Calculated properties

Al<sub>4</sub>Ga<sub>3</sub>PdCa<sub>2</sub> [P-4m2] / PET-OMat-S (machine-learned potential) / bulk modulus 61 GPa
PtRhSr<sub>6</sub> [Amm2] / r²SCAN+rVV10 / interband ε2 (3 eV) 5.5 / interband ε2 (5 eV) 2.6
ZnAu<sub>6</sub>Mg<sub>2</sub> [P4<sub>2</sub>/mnm] / r2SCAN meta-GGA / mean interband ε2 from 800 to 2500 nm 66
ZrGeSe3S [Cmc2_1, no. 36] / r²SCAN+rVV10 / bulk over shear modulus 1.48 / longitudinal sound speed 3.46 km/s / transverse sound speed 2.07 km/s / mean sound speed 2.29 km/s / Debye temperature 236 K / minimum lattice thermal conductivity 0.51 W/(m K)